crystal, symmetry, functional, remark, result
tetragonal SnCa₆SiO₂, No. 123, PBEsol+D3, -, unit cell volume 206.3 Å³; number of formula units Z 1; volume per atom 20.63 Å³
cubic ordered GaP₀.₅Sb₀.₅, No. 216, PBE, -, volume of the unit cell (64 atoms) 1620 Å³
orthorhombic Zr₁₁Hf₂₄Bi₂Ge₁₁O₉₆, No. 44, r2SCAN, -, volume of the unit cell 3174 Å³; number of atoms in the cell 288
orthorhombic Ni₄LaSi, No. 65, PBEsol, -, unit-cell volume 166.4 Å³; number of atoms in the cell 12; volume per atom 13.86 Å³
CuAu-I-type Ga₂SbAs, -, PBE, -, conventional cell volume 107.7 Å³; number of formula units Z 1; volume per atom 26.92 Å³
BaCaTaN3, Cc, r2SCAN, -, unit cell volume (24 atoms) 452.2 Å³
cinnabar-type HgSe, -, LDA, -, cell volume V 145.1 Å³; number of atoms in the cell 6; volume per atom 24.19 Å³
hexagonal SnScN, No. 187, HSE06, -, unit cell volume 104.6 Å³; number of atoms in the cell 6
cubic Co₅Cs₇I₂₁, No. 216, r2SCAN+rVV10, -, cell volume (132 atoms) 5346 Å³
Zr2SnS2Se4, P3m1, r2SCAN+D3(BJ)-ATM, -, unit cell volume (9 atoms) 224.5 Å³
tetragonal InN, No. 136, GFN1-xTB (tight binding), -, volume of the unit cell (8 atoms) 147.0 Å³; volume per atom 18.38 Å³
tetragonal Cd₁₂Ge₁₇B₈O₅₈, No. 81, vdW-DF2, -, unit cell volume 1150 Å³; number of formula units Z 1; volume per atom 12.11 Å³
Ni3Si3Se2S, Pmn21, PBE, -, unit cell volume (Z = 2) 280.1 Å³; volume per atom 15.56 Å³
monoclinic PdPtS₄, No. 14, r2SCAN+rVV10, -, unit-cell volume 234.8 Å³; number of formula units Z 2
trigonal HfNd₂N₃, No. 164, r2SCAN, -, volume of the unit cell (Z = 1) 89.22 Å³
HgFe, P4/mmm, PBEsol, not the ground state, volume of the unit cell (2 atoms) 31.80 Å³
Cd4BeO5, P1, r2SCAN, -, cell volume (Z = 1) 126.2 Å³; volume per atom 12.62 Å³
Cu2Ga3, P-3m1, PBEsol, -, unit-cell volume (Z = 1) 74.25 Å³; volume per atom 14.85 Å³
orthorhombic Nb₃AsP₂, No. 43, PET-OMat-S (machine-learned potential), -, unit cell volume (Z = 8) 803.3 Å³
tetragonal Pt₂WTa₅, No. 115, r2SCAN, -, unit cell volume 136.1 Å³; number of formula units Z 1
Pd3Pt3AlIn, C2/m, r2SCAN+D3(BJ), -, unit cell volume 241.9 Å³; number of atoms in the cell 16
orthorhombic Sn₄PtIrCa₂, No. 38, HSE06, -, unit-cell volume (Z = 2) 359.2 Å³; volume per atom 22.45 Å³
monoclinic Al₈CoFe₂, No. 12, r2SCAN, -, volume of the unit cell (22 atoms) 314.4 Å³; volume per atom 14.29 Å³
tetragonal RuIn₂, No. 123, r2SCAN, -, cell volume V (3 atoms) 63.43 Å³
hexagonal AuCs₆SbTe, No. 174, r2SCAN+rVV10, -, cell volume 452.9 Å³; number of atoms in the cell 9
trigonal V₂TmK₂RbO₈, No. 164, HSEsol, -, conventional cell volume 222.9 Å³; number of atoms in the cell 14
tetragonal ordered InP₀.₅As₀.₅, No. 115, PET-OMAD-S (machine-learned potential), -, unit-cell volume (4 atoms) 107.1 Å³
monoclinic K₂Se₃S₂₂, No. 5, r2SCAN+rVV10, -, unit cell volume 1540 Å³; number of formula units Z 2; volume per atom 28.52 Å³
ScHfCoZn, P4mm, PBEsol, -, volume of the unit cell (4 atoms) 65.40 Å³
tetragonal Ba₂Na₂CsH₅Cl₂, No. 139, r2SCAN, -, unit cell volume (24 atoms) 507.1 Å³; volume per atom 21.13 Å³
CaNiAl3O7, Cmme, PBE+U, -, volume of the conventional unit cell (48 atoms) 603.8 Å³; volume per atom 12.58 Å³
hexagonal Ta₃Si₄N₉, No. 187, r2SCAN, -, volume of the unit cell 172.3 Å³; number of formula units Z 1